At the HSE06 level, Ba4OF6 (P63mc) shows a HSE06 Young's modulus of 28 GPa, a G_HSE06 of 10 GPa, a bulk modulus K at the HSE06 level of 44 GPa and an E/ρ of 5.52 GPa cm³/g.